Computed values

YZn3N3 in P63/mmc, hole-type charge carriers; HSE06 with spin–orbit coupling; Seebeck coefficient at 300 K (doping 1e+18 per cm³) 551 μV/K; Seebeck coefficient at 300 K (doping 1e+19 per cm³) 356 μV/K; Seebeck coefficient at 300 K (doping 1e+20 per cm³) 175 μV/K; Seebeck coefficient at 300 K (doping 1e+21 per cm³) 41 μV/K
SrSnSiO5 in C2/c, electrons in the conduction band; r2SCAN with spin–orbit coupling; Seebeck coefficient at 300 K (doping 1e+18 per cm³) -387 μV/K; Seebeck coefficient at 300 K (doping 1e+19 per cm³) -198 μV/K; Seebeck coefficient at 300 K (doping 1e+20 per cm³) -61 μV/K
BaSr2As2 in P-3m1, hole-type charge carriers; HSE06 with spin–orbit coupling; Seebeck coefficient at 300 K (doping 1e+18 per cm³) 681 μV/K; Seebeck coefficient at 300 K (doping 1e+19 per cm³) 483 μV/K; Seebeck coefficient at 300 K (doping 1e+20 per cm³) 294 μV/K; Seebeck coefficient at 300 K (doping 1e+21 per cm³) 127 μV/K
BaCdS2 in Pnma, electrons in the conduction band; HSE06 with spin–orbit coupling; Seebeck coefficient at 300 K (doping 1e+18 per cm³) -346 μV/K; Seebeck coefficient at 300 K (doping 1e+19 per cm³) -163 μV/K; Seebeck coefficient at 300 K (doping 1e+20 per cm³) -49 μV/K
LiNbO3-type ZnSnO3 in R3c, electrons; r2SCAN with spin–orbit coupling; Seebeck coefficient at 300 K (doping 1e+18 per cm³) -303 μV/K; Seebeck coefficient at 300 K (doping 1e+19 per cm³) -128 μV/K; Seebeck coefficient at 300 K (doping 1e+20 per cm³) -33 μV/K
BaCaSi in Pnma, electrons in the conduction band; HSE06 with spin–orbit coupling; Seebeck coefficient at 300 K (doping 1e+18 per cm³) -365 μV/K; Seebeck coefficient at 300 K (doping 1e+19 per cm³) -179 μV/K; Seebeck coefficient at 300 K (doping 1e+20 per cm³) -58 μV/K
Nd4O4Se3 in Amm2, hole-type charge carriers; r2SCAN with spin–orbit coupling; Seebeck coefficient at 300 K (doping 1e+18 per cm³) 601 μV/K; Seebeck coefficient at 300 K (doping 1e+19 per cm³) 408 μV/K; Seebeck coefficient at 300 K (doping 1e+20 per cm³) 244 μV/K; Seebeck coefficient at 300 K (doping 1e+21 per cm³) 88 μV/K
Sr3Al2As4 in C2/c, electrons; r2SCAN with spin–orbit coupling; Seebeck coefficient at 300 K (doping 1e+18 per cm³) -491 μV/K; Seebeck coefficient at 300 K (doping 1e+19 per cm³) -298 μV/K; Seebeck coefficient at 300 K (doping 1e+20 per cm³) -140 μV/K; Seebeck coefficient at 300 K (doping 1e+21 per cm³) -67 μV/K
4H-Ge in P63/mmc, holes; r2SCAN with spin–orbit coupling (remark: The undoped crystal's own electrons and holes change the coefficient by 10 μV/K or more up to 10¹⁸ per cm³ at 300 K, up to 10¹⁹ at 600 K and up to 10²⁰ at 900 K, and the second set's often at heavier doping and lower temperature too. Those values, of which some even have their sign reversed, hang on the gap, and on giving electrons and holes the same relaxation time. r2SCAN usually makes a gap too narrow); Seebeck coefficient at 300 K (doping 1e+18 per cm³) 300 μV/K; Seebeck coefficient at 300 K (doping 1e+19 per cm³) 176 μV/K; Seebeck coefficient at 300 K (doping 1e+20 per cm³) 68 μV/K
Ga2S3 in R-3m, electrons in the conduction band; HSE06 with spin–orbit coupling; Seebeck coefficient at 300 K (doping 1e+18 per cm³) -432 μV/K; Seebeck coefficient at 300 K (doping 1e+19 per cm³) -240 μV/K; Seebeck coefficient at 300 K (doping 1e+20 per cm³) -85 μV/K; Seebeck coefficient at 300 K (doping 1e+21 per cm³) -27 μV/K
CaZrO3 in R3c, hole-type charge carriers; HSE06 with spin–orbit coupling; Seebeck coefficient at 300 K (doping 1e+18 per cm³) 797 μV/K; Seebeck coefficient at 300 K (doping 1e+19 per cm³) 598 μV/K; Seebeck coefficient at 300 K (doping 1e+20 per cm³) 401 μV/K; Seebeck coefficient at 300 K (doping 1e+21 per cm³) 210 μV/K
SeS in P1, hole-type charge carriers; r2SCAN with spin–orbit coupling; Seebeck coefficient at 300 K (doping 1e+18 per cm³) 571 μV/K; Seebeck coefficient at 300 K (doping 1e+19 per cm³) 374 μV/K; Seebeck coefficient at 300 K (doping 1e+20 per cm³) 187 μV/K; Seebeck coefficient at 300 K (doping 1e+21 per cm³) 62 μV/K
LaY7O12 in C2/c, holes; HSE06 with spin–orbit coupling; Seebeck coefficient at 300 K (doping 1e+18 per cm³) 742 μV/K; Seebeck coefficient at 300 K (doping 1e+19 per cm³) 544 μV/K; Seebeck coefficient at 300 K (doping 1e+20 per cm³) 347 μV/K; Seebeck coefficient at 300 K (doping 1e+21 per cm³) 156 μV/K
Ca2CrN3 in P-1, holes; HSE06 with spin–orbit coupling; Seebeck coefficient at 300 K (doping 1e+18 per cm³) 678 μV/K; Seebeck coefficient at 300 K (doping 1e+19 per cm³) 481 μV/K; Seebeck coefficient at 300 K (doping 1e+20 per cm³) 288 μV/K; Seebeck coefficient at 300 K (doping 1e+21 per cm³) 120 μV/K
CsNa2Be6(BO3)5 in C2, electrons; HSE06 with spin–orbit coupling; Seebeck coefficient at 300 K (doping 1e+18 per cm³) -421 μV/K; Seebeck coefficient at 300 K (doping 1e+19 per cm³) -229 μV/K; Seebeck coefficient at 300 K (doping 1e+20 per cm³) -77 μV/K
AgCd2AlTe4 in I-42m, electrons in the conduction band; HSE06 with spin–orbit coupling; Seebeck coefficient at 300 K (doping 1e+18 per cm³) -229 μV/K; Seebeck coefficient at 300 K (doping 1e+19 per cm³) -80 μV/K; Seebeck coefficient at 300 K (doping 1e+20 per cm³) -22 μV/K
kappa-Al2O3, electrons in the conduction band; r2SCAN with spin–orbit coupling; Seebeck coefficient at 300 K (doping 1e+18 per cm³) -373 μV/K; Seebeck coefficient at 300 K (doping 1e+19 per cm³) -185 μV/K; Seebeck coefficient at 300 K (doping 1e+20 per cm³) -55 μV/K
As2O5 in P212121, electrons; r2SCAN with spin–orbit coupling; Seebeck coefficient at 300 K (doping 1e+18 per cm³) -379 μV/K; Seebeck coefficient at 300 K (doping 1e+19 per cm³) -191 μV/K; Seebeck coefficient at 300 K (doping 1e+20 per cm³) -58 μV/K
calcite CaCO3 in R-3c, electrons; r2SCAN with spin–orbit coupling; Seebeck coefficient at 300 K (doping 1e+18 per cm³) -674 μV/K; Seebeck coefficient at 300 K (doping 1e+19 per cm³) -477 μV/K; Seebeck coefficient at 300 K (doping 1e+20 per cm³) -288 μV/K; Seebeck coefficient at 300 K (doping 1e+21 per cm³) -145 μV/K
Ba5Sn3 in I4/mcm, electrons in the conduction band; r2SCAN with spin–orbit coupling (remark: The undoped crystal's own electrons and holes change the coefficient by 10 μV/K or more up to 10²⁰ per cm³ at 300 K, up to 10²¹ at 600 K and up to 10²¹ at 900 K, and the second set's often at heavier doping and lower temperature too. Those values, of which some even have their sign reversed, hang on the overlap, and on giving electrons and holes the same relaxation time. r2SCAN can close a real gap. HSE06 gives these bands no gap); Seebeck coefficient at 300 K (doping 1e+18 per cm³) 34 μV/K; Seebeck coefficient at 300 K (doping 1e+19 per cm³) 33 μV/K; Seebeck coefficient at 300 K (doping 1e+20 per cm³) 19 μV/K; Seebeck coefficient at 300 K (doping 1e+21 per cm³) -44 μV/K
BaAgScS3 in P21/m, hole-type charge carriers; r2SCAN with spin–orbit coupling (remark: The undoped crystal's own electrons and holes change the coefficient by 10 μV/K or more up to 10¹⁸ per cm³ at 900 K, and the second set's often at heavier doping and lower temperature too. Those values hang on the gap, and on giving electrons and holes the same relaxation time. r2SCAN usually makes a gap too narrow. HSE06 gives these bands a gap of 1.66 eV); Seebeck coefficient at 300 K (doping 1e+18 per cm³) 514 μV/K; Seebeck coefficient at 300 K (doping 1e+19 per cm³) 319 μV/K; Seebeck coefficient at 300 K (doping 1e+20 per cm³) 146 μV/K; Seebeck coefficient at 300 K (doping 1e+21 per cm³) 29 μV/K
La5GaSe8 in I-4, electrons; HSE06 with spin–orbit coupling; Seebeck coefficient at 300 K (doping 1e+18 per cm³) -428 μV/K; Seebeck coefficient at 300 K (doping 1e+19 per cm³) -236 μV/K; Seebeck coefficient at 300 K (doping 1e+20 per cm³) -85 μV/K; Seebeck coefficient at 300 K (doping 1e+21 per cm³) -57 μV/K
BN in F-43m, hole-type charge carriers; r2SCAN with spin–orbit coupling; Seebeck coefficient at 300 K (doping 1e+18 per cm³) 592 μV/K; Seebeck coefficient at 300 K (doping 1e+19 per cm³) 394 μV/K; Seebeck coefficient at 300 K (doping 1e+20 per cm³) 205 μV/K; Seebeck coefficient at 300 K (doping 1e+21 per cm³) 62 μV/K
Ag3InGa2Se6 in I-4, holes; r2SCAN with spin–orbit coupling (remark: The undoped crystal's own electrons and holes change the coefficient by 10 μV/K or more up to 10¹⁹ per cm³ at 900 K, and the second set's often at heavier doping and lower temperature too. Those values, of which some even have their sign reversed, hang on the gap, and on giving electrons and holes the same relaxation time. r2SCAN usually makes a gap too narrow. HSE06 gives these bands a gap of 1.21 eV); Seebeck coefficient at 300 K (doping 1e+18 per cm³) 450 μV/K; Seebeck coefficient at 300 K (doping 1e+19 per cm³) 264 μV/K; Seebeck coefficient at 300 K (doping 1e+20 per cm³) 126 μV/K; Seebeck coefficient at 300 K (doping 1e+21 per cm³) 54 μV/K
Sn3As2Te2S4 in R-3m, electrons in the conduction band; HSE06 with spin–orbit coupling; Seebeck coefficient at 300 K (doping 1e+18 per cm³) -243 μV/K; Seebeck coefficient at 300 K (doping 1e+19 per cm³) -122 μV/K; Seebeck coefficient at 300 K (doping 1e+20 per cm³) -51 μV/K
YP5 in P21/m, hole-type charge carriers; r2SCAN with spin–orbit coupling (remark: The undoped crystal's own electrons and holes change the coefficient by 10 μV/K or more up to 10¹⁹ per cm³ at 600 K and up to 10²⁰ at 900 K, and the second set's often at heavier doping and lower temperature too. Those values, of which some even have their sign reversed, hang on the gap, and on giving electrons and holes the same relaxation time. r2SCAN usually makes a gap too narrow. HSE06 gives these bands a gap of 0.70 eV); Seebeck coefficient at 300 K (doping 1e+18 per cm³) 457 μV/K; Seebeck coefficient at 300 K (doping 1e+19 per cm³) 265 μV/K; Seebeck coefficient at 300 K (doping 1e+20 per cm³) 106 μV/K; Seebeck coefficient at 300 K (doping 1e+21 per cm³) 53 μV/K
Al4CON2 in I-42m, hole-type charge carriers; r2SCAN with spin–orbit coupling; Seebeck coefficient at 300 K (doping 1e+18 per cm³) 599 μV/K; Seebeck coefficient at 300 K (doping 1e+19 per cm³) 402 μV/K; Seebeck coefficient at 300 K (doping 1e+20 per cm³) 211 μV/K; Seebeck coefficient at 300 K (doping 1e+21 per cm³) 67 μV/K
orthorhombic ZnSiN2 in Pna21, holes; HSE06 with spin–orbit coupling; Seebeck coefficient at 300 K (doping 1e+18 per cm³) 674 μV/K; Seebeck coefficient at 300 K (doping 1e+19 per cm³) 476 μV/K; Seebeck coefficient at 300 K (doping 1e+20 per cm³) 283 μV/K; Seebeck coefficient at 300 K (doping 1e+21 per cm³) 120 μV/K
TiO2 in Pnma, electrons in the conduction band; r2SCAN with spin–orbit coupling; Seebeck coefficient at 300 K (doping 1e+18 per cm³) -675 μV/K; Seebeck coefficient at 300 K (doping 1e+19 per cm³) -477 μV/K; Seebeck coefficient at 300 K (doping 1e+20 per cm³) -282 μV/K; Seebeck coefficient at 300 K (doping 1e+21 per cm³) -106 μV/K
Pt5PbSi in P4/mmm, hole-type charge carriers; HSE06 with spin–orbit coupling; Seebeck coefficient at 300 K (doping 1e+18 per cm³) 0 μV/K; Seebeck coefficient at 300 K (doping 1e+19 per cm³) 0 μV/K; Seebeck coefficient at 300 K (doping 1e+20 per cm³) 1 μV/K; Seebeck coefficient at 300 K (doping 1e+21 per cm³) 3 μV/K
MoO3 in Pna21, hole-type charge carriers; HSE06 with spin–orbit coupling; Seebeck coefficient at 300 K (doping 1e+18 per cm³) 770 μV/K; Seebeck coefficient at 300 K (doping 1e+19 per cm³) 572 μV/K; Seebeck coefficient at 300 K (doping 1e+20 per cm³) 377 μV/K; Seebeck coefficient at 300 K (doping 1e+21 per cm³) 196 μV/K
Cu2MoS4 in P-42m, electrons; r2SCAN with spin–orbit coupling (remark: The undoped crystal's own electrons and holes change the coefficient by 10 μV/K or more up to 10¹⁸ per cm³ at 900 K, and the second set's often at heavier doping and lower temperature too. Those values hang on the gap, and on giving electrons and holes the same relaxation time. r2SCAN usually makes a gap too narrow. HSE06 gives these bands a gap of 1.82 eV); Seebeck coefficient at 300 K (doping 1e+18 per cm³) -594 μV/K; Seebeck coefficient at 300 K (doping 1e+19 per cm³) -397 μV/K; Seebeck coefficient at 300 K (doping 1e+20 per cm³) -211 μV/K; Seebeck coefficient at 300 K (doping 1e+21 per cm³) -88 μV/K